Hf3Ni4Bi4 [I-42m] / r2SCAN meta-GGA / enthalpy of formation -0.36 eV atom⁻¹
NbTa₂W₅ [P4̄m2, No. 115] / r2SCAN meta-GGA / enthalpy of formation -0.08 eV atom⁻¹
GeSe₃Sr [C2/m, No. 12] / r2SCAN+rVV10 / enthalpy of formation -1.09 eV atom⁻¹
BaOs₄Sb₁₂ skutterudite, non-spin-polarized / r2SCAN meta-GGA / enthalpy of formation -0.23 eV atom⁻¹
CsRbI2 [P4/mmm] / r2SCAN+rVV10 / enthalpy of formation -1.75 eV atom⁻¹
Fe₂MnNi₃ [P2/m, No. 10] / DFT-LDA (remark: doubtful: it includes the strain energy of another functional's geometry) / enthalpy of formation 0.02 eV atom⁻¹
Ge3ScGaTe6 [R3m] / r2SCAN+SOC (remark: doubtful: it includes the strain energy of another functional's geometry) / enthalpy of formation -0.37 eV atom⁻¹
Ge₃Ni₄Si [P2₁/m, No. 11] / r2SCAN meta-GGA / enthalpy of formation -0.31 eV atom⁻¹